Computed values

## C7H5I2O2Re in C2/m
r2SCAN+rVV10 results
5d-projected electron count per Re site in the occupied bands: 5.6
centroid of the occupied Re 5d PDOS (E_VBM = 0): -2.82 eV
1s-projected electron count per H site in the occupied bands: 0.7
centroid of the occupied H 1s PDOS (E_VBM = 0): -6.96 eV
2p-projected electron count per C site in the occupied bands: 2.6
centroid of the occupied C 2p PDOS (E_VBM = 0): -5.74 eV

## RhSc2Y in Immm, #71
r2SCAN meta-GGA results
4d-projected electron count per Y site in the occupied bands: 2.1
occupied Y 4d band centre relative to EF: -1.71 eV
3d-projected electron count per Sc site in the occupied bands: 1.8
occupied Sc 3d band centre relative to EF: -1.33 eV
4d-projected electron count per Rh site in the occupied bands: 8.4
occupied Rh 4d band centre relative to EF: -2.77 eV